Ba2 In1 Ni2 (R-3m, no. 166) (at p = 4 GPa) was studied in PBEsol+DMFT, where its electronic heat capacity coefficient γ equals 12.185 mJ/(mol K²).

Pd1 Pt5 Y4 (C2/m, no. 12) was studied in DFT-r2SCAN, where its energy above hull equals 6 meV/atom, its cohesive energy equals 6.13 eV/atom, its states at Fermi level equals 0.50 per eV per atom, its unenhanced Sommerfeld coefficient equals 11.7 mJ/(mol K²), its density equals 11.69 g/cm³ and its formation energy with spin-orbit coupling equals -1.196 eV/atom.

Au6 In1 Mn1 (P4/mmm, no. 123) was studied in DFT-r2SCAN, where its energy above hull equals 39 meV/atom, its cohesive energy equals 3.43 eV/atom, its states at Fermi level equals 0.35 per eV per atom, its unenhanced Sommerfeld coefficient equals 6.64 mJ/(mol K²), its density equals 15.79 g/cm³ and its formation energy with spin-orbit coupling equals -0.161 eV/atom.

Within DFT-r2SCAN, Ag2 Y2 Zn15 (R-3m, no. 166) is found to have an energy above hull of 0.0 meV/atom, a cohesive energy of 2.17 eV/atom, a states at Fermi level of 0.34 per eV per atom, an unenhanced Sommerfeld coefficient of 15.4 mJ/(mol K²) and a density of 7.59 g/cm³.

Ge1 Tb1 Ti1 (P4/nmm, no. 129) was studied in DFT-r2SCAN, where its energy above hull equals 0.0 meV/atom, its states at Fermi level equals 0.38 per eV per atom, its unenhanced Sommerfeld coefficient equals 2.64 mJ/(mol K²), its density equals 7.31 g/cm³ and its net moment without 4f moments equals 0.47 μB per formula unit.

Within r2SCAN+rVV10, Ge1 Nb1 Te4 (Cmc21, no. 36) is found to have an energy above hull of 57 meV/atom, a cohesive energy of 3.76 eV/atom, a states at Fermi level of 0.51 per eV per atom, an unenhanced Sommerfeld coefficient of 7.26 mJ/(mol K²), a density of 6.64 g/cm³ and a formation energy with spin-orbit coupling of -0.278 eV/atom.

Within DFT-r2SCAN, Ag1 Zr2 (I4/mmm, no. 139) is found to have a vibrational entropy (50 K) of 15.9 J/(mol K), a vibrational entropy (100 K) of 46.2 J/(mol K), a vibrational entropy (200 K) of 90.0 J/(mol K), a vibrational entropy (298 K) of 118.2 J/(mol K), a vibrational entropy (600 K) of 169.5 J/(mol K) and a vibrational entropy (1000 K) of 207.6 J/(mol K).

Fe1 Pt1 V6 (Pm-3, no. 200) was studied in DFT-r2SCAN, where its energy above hull equals 15 meV/atom, its cohesive energy equals 5.09 eV/atom, its states at Fermi level equals 0.65 per eV per atom, its unenhanced Sommerfeld coefficient equals 12.24 mJ/(mol K²), its density equals 8.78 g/cm³ and its formation energy with spin-orbit coupling equals -0.303 eV/atom.

Within DFT-r2SCAN, BeSeO3·H2O (P212121, no. 19) is found to have an isochoric heat capacity (50 K) of 18.4 J/(mol K), an isochoric heat capacity (100 K) of 44.0 J/(mol K), an isochoric heat capacity (200 K) of 83.2 J/(mol K), an isochoric heat capacity (298 K) of 112.8 J/(mol K), an isochoric heat capacity (600 K) of 155.2 J/(mol K) and an isochoric heat capacity (1000 K) of 174.4 J/(mol K).

a-Si0.72P0.28O2.14 was studied in r2SCAN+rVV10 (remark: a learned potential made the glass), where its vibrational entropy at 300 K equals 1.72 k_B per atom and its zero-point energy equals 106 meV/atom.

Within r2SCAN, quasi-harmonic to first order, at constant pressure, with the electrons' part, if any, Li4CuGa2 (R-3m) is found to have a heat capacity at constant pressure at 300 K by r2SCAN of 161.0 J/(mol K).

FeVO4·H2O (P-1) was studied in r2SCAN+U, where its vibrational entropy (50 K) equals 7.2 J/(mol K), its vibrational entropy (100 K) equals 32.4 J/(mol K), its vibrational entropy (200 K) equals 91.8 J/(mol K), its vibrational entropy (298 K) equals 144.0 J/(mol K), its vibrational entropy (600 K) equals 261.0 J/(mol K) and its vibrational entropy (1000 K) equals 359.1 J/(mol K).

Within DFT-r2SCAN, Mn1 Pd3 Ti4 (P4/mmm, no. 123) is found to have an energy above hull of 13 meV/atom, a cohesive energy of 4.75 eV/atom, a states at Fermi level of 0.73 per eV per atom, an unenhanced Sommerfeld coefficient of 13.84 mJ/(mol K²) and a density of 7.86 g/cm³.

Ru1 Sc2 Zn4 (P4/nmm, no. 129) was studied in DFT-r2SCAN, where its energy above hull equals 0.0 meV/atom, its cohesive energy equals 3.33 eV/atom, its states at Fermi level equals 0.12 per eV per atom, its unenhanced Sommerfeld coefficient equals 2.03 mJ/(mol K²) and its density equals 6.72 g/cm³.

Within DFT-r2SCAN, Cl1 P5 Sc6 (C2/m, no. 12) is found to have an energy above hull of 0.0 meV/atom, a cohesive energy of 5.28 eV/atom, a states at Fermi level of 0.30 per eV per atom, an unenhanced Sommerfeld coefficient of 8.6 mJ/(mol K²) and a density of 3.38 g/cm³.

Fe2 Sn1 Zr1 (Fm-3m, no. 225) was studied in PBEsol+DMFT, where its electronic heat capacity coefficient γ equals 1.520 mJ/(mol K²).

Within PBEsol+DMFT, Al3 La2 Pd4 Si1 (P-4m2, no. 115) is found to have an electronic heat capacity coefficient γ of 15.54 mJ/(mol K²).

Within r2SCAN+U, quasi-harmonic to first order, at constant pressure, with the electrons' part, if any, Mo2 O7 Si2 (P21/c, no. 14) is found to have a heat capacity at constant pressure at 300 K by r2SCAN+U of 184 J/(mol K).

Bi4 La8 Sb1 Te3 (R-3m, no. 166) was studied in r2SCAN+rVV10, where its energy above hull equals 4 meV/atom, its cohesive energy equals 4.96 eV/atom, its states at Fermi level equals 0.43 per eV per atom, its unenhanced Sommerfeld coefficient equals 16.2 mJ/(mol K²), its density equals 7.23 g/cm³ and its formation energy with spin-orbit coupling equals -1.551 eV/atom.

molybdenum(IV) oxide (MoO2) (Pnma, no. 62) was studied in r2SCAN, harmonic, where its ratio of the lowest phonon gap's upper edge to its lower (1 if there is no gap) by r2SCAN equals 1.06, its zero-point energy by r2SCAN equals 78.3 meV per atom and its vibrational entropy at 298 K by r2SCAN equals 43.8 J/(mol K). Experimentally, MoO2 (P21/c) has a standard entropy of 46.46 J/(mol K) (single crystal, 298 K).

Within DFT-r2SCAN, Pd9 Sb2 Sc1 (P4/mmm, no. 123) is found to have an energy above hull of 30 meV/atom, a cohesive energy of 4.38 eV/atom, a states at Fermi level of 0.37 per eV per atom, an unenhanced Sommerfeld coefficient of 10.3 mJ/(mol K²), a density of 10.76 g/cm³ and a formation energy with spin-orbit coupling of -0.537 eV/atom.

Within r2SCAN+rVV10, BiScS2 (C2/c) is found to have an energy above hull of 42 meV/atom, a cohesive energy of 4.66 eV/atom, a states at Fermi level of 0.13 per eV per atom, an unenhanced Sommerfeld coefficient of 1.16 mJ/(mol K²), a density of 5.41 g/cm³ and a formation energy with spin-orbit coupling of -1.424 eV/atom.

Within PET-OMAD-S (machine-learned potential), L21 YCu2In is found to have a lowest optical phonon at the zone centre (negative if imaginary) of 107.8 cm⁻¹, a mean linear thermal expansion coefficient at 300 K of 17.39 10⁻⁶/K, a mean Grüneisen parameter at 300 K of 2.054, a heat capacity at constant pressure at 300 K of 99.68 J/(mol K) and an entropy at 298.15 K of 161.00 J/(mol K).

Co2PtSi4 (R-3m) was studied in DFT-r2SCAN, where its energy above hull equals 82 meV/atom, its cohesive energy equals 5.25 eV/atom, its states at Fermi level equals 0.42 per eV per atom, its unenhanced Sommerfeld coefficient equals 6.86 mJ/(mol K²), its density equals 7.58 g/cm³ and its formation energy with spin-orbit coupling equals -0.418 eV/atom.

Within PBEsol+DMFT, BaRh2As (R-3m) is found to have an electronic heat capacity coefficient γ of 4.228 mJ/(mol K²).

Within PBEsol+DMFT, 3R-niobium disulphide (NbS2) is found to have an electronic heat capacity coefficient γ of 7.413 mJ/(mol K²). Measurements on NbS2 (phase not stated) find a Sommerfeld coefficient of 10.71 mJ/(mol K²).

Within DFT-r2SCAN, In2 Zn1 (Fm-3m, no. 225) is found to have an energy above hull of 0.0 meV/atom, a cohesive energy of 2.10 eV/atom, a states at Fermi level of 0.35 per eV per atom, an unenhanced Sommerfeld coefficient of 2.46 mJ/(mol K²) and a density of 7.00 g/cm³.

Within DFT-r2SCAN, Mg2 Ni5 P3 (Cmc21, no. 36) is found to have an energy above hull of 74 meV/atom, a cohesive energy of 4.21 eV/atom, a states at Fermi level of 0.51 per eV per atom, an unenhanced Sommerfeld coefficient of 12.0 mJ/(mol K²) and a density of 5.77 g/cm³.

Ga2 Sc1 Zr1 (Amm2, no. 38) was studied in DFT-r2SCAN, where its energy above hull equals 19 meV/atom, its cohesive energy equals 4.53 eV/atom, its states at Fermi level equals 0.69 per eV per atom, its unenhanced Sommerfeld coefficient equals 6.52 mJ/(mol K²) and its density equals 5.86 g/cm³.

Within PBEsol+DMFT, Co1 Ni1 Pd2 (R3m, no. 160) is found to have an electronic heat capacity coefficient γ of 93.72 mJ/(mol K²).

Within PET-OMAD-S (machine-learned potential), Nb2MoRu (Fm-3m) is found to have a lowest optical phonon at the zone centre (negative if imaginary) of 177.7 cm⁻¹, a mean linear thermal expansion coefficient at 300 K of 6.485 10⁻⁶/K, a mean Grüneisen parameter at 300 K of 1.778, a heat capacity at constant pressure at 300 K of 94.36 J/(mol K) and an entropy at 298.15 K of 119.64 J/(mol K).

In1 Rh2 Y2 (C2/c, no. 15) was studied in DFT-r2SCAN, where its energy above hull equals 19 meV/atom, its cohesive energy equals 5.14 eV/atom, its states at Fermi level equals 0.60 per eV per atom, its unenhanced Sommerfeld coefficient equals 7.10 mJ/(mol K²) and its density equals 7.73 g/cm³.